Ce<sub>3</sub>Ni<sub>6</sub>Ga<sub>5</sub> [Immm]
functional: r²SCAN
computed band gap: 0.00 eV

half-Heusler HfRhSb [F-43m]
functional: r²SCAN
remark: signs depend on the cell's orientation
second-harmonic coefficient (d14): -82.4 pm/V

La2PtGe3 [Pmm2]
functional: r²SCAN
nearest neighbours (Pt–Ge): 2.46 Å
nearest neighbours (Ge–Ge): 2.51 Å
nearest neighbours (La–Ge): 3.21 Å
nearest neighbours (La–Pt): 3.21 Å

MnSn<sub>2</sub>Te<sub>3</sub> [Pnma]
functional: HSE
computed least direct gap: 0.89 eV
computed band gap with spin-orbit coupling: 0.81 eV

amorphous Si–B–P–O (17.9 at.% Si, 16.1 at.% B, 1.8 at.% P and 64.3 at.% O)
functional: r²SCAN+rVV10
remark: a learned potential made the glass; the cells have voids
electronic dielectric constant: 2.11
static dielectric constant: 3.55

La<sub>2</sub>Cl<sub>5</sub> [P2<sub>1</sub>/m], at 600 kelvin
functional: r²SCAN+rVV10
median speed (heat carriers along the worst direction): 1.2 km/s
median lifetime (heat carriers along the worst direction): 7.8 ps

NbCrCo2 [F-43m]
functional: r²SCAN
volume: 13.1 Å³ per atom

β-Li<sub>3</sub>PO<sub>4</sub>
functional: r²SCAN
electron density of states mass: 0.62 m_e
effective density of conduction states at 300 K: 1.2e+19 per cm³
distance to the next conduction band: 2.18 eV
hole mass: 4.8 m_e
hole density of states mass: 4.4 m_e
effective density of valence states at 300 K: 2.3e+20 per cm³

KErTe<sub>2</sub>(0001) slab [R-3m], terminated by half a plane of K over Te, from the bulk band edges
functional: HSE
remark: 4f levels left out
surface ionization energy: 2.07 eV

C<sub>6</sub>H<sub>6</sub>CrN<sub>4</sub>S<sub>2</sub> [P2<sub>1</sub>2<sub>1</sub>2<sub>1</sub>]
functional: r²SCAN+rVV10
field gradient Vzz (Cr): 0.54 ×10²¹ V/m²
field gradient's asymmetry (Cr): 0.69
quadrupole coupling size (Cr): 1.96 MHz
highest NQR line (Cr): 1.05 MHz

Cr<sub>2</sub>HfO<sub>8</sub>(0001) slab [P-3m1]
functional: r²SCAN+rVV10
surface semilocal ionisation energy: 8.85 eV
surface semilocal electron affinity: 6.50 eV

tetragonal GdC<sub>2</sub>
functional: B3LYP
formation energy: -0.29 eV per atom
experiment: formation enthalpy = -25 kcal/mol (298 K)

Lu<sub>2</sub>MnSn<sub>2</sub> [P4/mbm]
functional: r²SCAN
bulk modulus: 71 GPa

TiAuZnAl [F-43m]
functional: HSE
elastic constant C44: 41.45 GPa
Poisson's ratio (Hill average): 0.432

Sc<sub>6</sub>BTe<sub>5</sub> [C2/m]
functional: r²SCAN
remark: metallic, and in good metals electrons carry most of the heat
bulk over shear modulus: 1.60
longitudinal sound speed: 4.57 km/s
transverse sound speed: 2.67 km/s
mean sound speed: 2.96 km/s
Debye temperature: 305 K
minimum lattice thermal conductivity: 0.66 W/(m K)

SnTe [P63/mmc], on the lattice of PbTe
functional: GGA-PBEsol
elastic Debye temperature: 178.2 K
experiment: unstrained SnTe (cubic, Fm-3m): Debye temperature = 132 K